orthorhombic C3H4AgN3 (Pna21, orthorhombic); r2SCAN and r2SCAN+rVV10 (remark: signs depend on the cell's orientation); Pockels coefficient (r51) 0.88 pm/V; Pockels coefficient (r13) 0.82 pm/V; Pockels coefficient (r42) -0.79 pm/V; Pockels coefficient (r23) -0.49 pm/V; Pockels coefficient (r33) 0.33 pm/V